Computed values

| Formula | Space group | Functional | Result |
|---|---|---|---|
| Gd3TcO7 | Amm2 | DFT-r2SCAN | unit-cell volume (44 atoms) 587.0 Å³; volume per atom 13.34 Å³ |
| Sn3SSe3Te2 | P3m1 | HSE06+D3(BJ) | cell volume V (9 atoms) 232.6 Å³; volume per atom 25.84 Å³ |
| TiSn2O6 | P42/mnm | DFT-HSE06 | unit-cell volume 206.1 Å³; number of formula units Z 2 |
| MgZn2O3 | Imm2 | DFT-PBEsol | unit-cell volume (Z = 2) 141.7 Å³ |